rutile TaO2 in P4_2/mnm / r²SCAN / volume of the unit cell: 70.28 Å³ / number of atoms in the cell: 6 / volume per atom: 11.71 Å³
orthorhombic GdPtGa in Pnma / PBE+U / cell volume V: 243.4 Å³ / number of formula units Z: 4